Simulation summary

- Ca2GeSiN4 (I-4), calcium monovacancy, 2c site (0, 0.5, 0.25), in equilibrium with the host's decomposition products: r2SCAN with HSE06 band edges formation energy at the VBM for charge state -1 4.62 eV, formation energy at the VBM for charge state -2 5.67 eV
- Cu2CdGeTe2Se2 (Fmm2), hydrogen at an interstitial site, optimal growth conditions for forming the defect: r2SCAN+rVV10 with HSE06 band edges formation energy at the VBM for charge state +1 1.30 eV, formation energy at the VBM for charge state 0 1.89 eV, formation energy at the VBM for charge state -1 2.67 eV
- HgBeS2 (Cm): r2SCAN elastic constant C11 132 GPa, elastic constant C12 34.8 GPa, elastic constant C13 53.5 GPa, elastic constant C22 113 GPa, elastic constant C23 57.9 GPa, elastic constant C33 137 GPa
- Tb4Co3Ga16 (P4/mmm): r2SCAN bare plasma frequency ωpl 2.73 eV, rms Fermi velocity ⟨v_F²⟩^(1/2) 5.64 ×10⁵ m/s, λ × ρ0 39.4 ×10⁻¹⁶ Ω m², minimum plasma frequency 1.55 eV, ωp,max 3.16 eV, ρλ product along the best axis 30.2 ×10⁻¹⁶ Ω m²
- NiPdGe (P4/nmm): r2SCAN elastic constant C11 220 GPa, elastic constant C12 157 GPa, elastic constant C13 136 GPa, elastic constant C33 305 GPa, elastic constant C44 57.4 GPa, elastic constant C66 83.7 GPa
- ZnSc2Te4 spinel: r2SCAN+rVV10 electronic density of states at the Fermi level N(EF) 0.033 per eV per atom
- RuOI2 (Immm): r2SCAN+rVV10 Ru 4d electron count per atom (filled states) 6.5, occupied Ru 4d band center relative to the Fermi level -3.65 eV, O 2p electron count per atom (filled states) 4.7, occupied O 2p band center relative to the Fermi level -5.11 eV, I 5p electron count per atom (filled states) 5.0, occupied I 5p band center relative to the Fermi level -3.19 eV
- In4GaN5(1 0 0) (Imm2), thickness t = 5.2 Å: LDA surface ionization potential (IP) 5.3 eV
- SrCa2SbN (P4/mmm): r2SCAN E_above_hull 21 meV/atom, cohesive energy of the solid 3.88 eV/atom, density 4.11 g/cm^3, DFT+SOC formation energy -1.222 eV/atom
- Ba2YS3 (C2/m): r2SCAN+rVV10 square root of the a-axis mean-square displacement of S at 298 K 0.094 Å, u_rms(S) along b at 298 K 0.094 Å, root-mean-square displacement of sulfur along the c axis at 298 K 0.092 Å
- Ba2Bi (Pnma): r2SCAN+rVV10 average Bader charge of Ba 0.94 e, average Bader charge of Bi -1.88 e
- ScZrB4 (P6/mmm): r2SCAN K0 218 GPa
- Er2YbS4 (Pnma): r2SCAN enthalpy of formation -2.4 eV/atom
- Ti2FePt (P4/mmm): HSE06 computed bandgap energy 0.0 eV
- LaSbSiO6 (P6322), temperature: 300: Boltzmann equation in r2SCAN mean κ_lat at room temperature obtained by solving the phonon Boltzmann equation with r2SCAN force constants 11.10 W/(m·K), 300 K lattice thermal conductivity (LTC) in the lowest-κ direction from r2SCAN Boltzmann transport calculations 10.28 W/(m·K), κph anisotropy ratio (max/min, 300 K, r2SCAN-BTE) 1.12, r2SCAN BTE mode-averaged phonon linewidth normalized by frequency at room temperature 0.93 %, r2SCAN BTE coherent share of κ_lat at room temperature 2.19 %
- Zr3Ni4Bi4 (I-42m): r2SCAN (remark: signs depend on the cell's orientation) Pockels coefficient r41 1.99 pm/V, Pockels coefficient r63 1.88 pm/V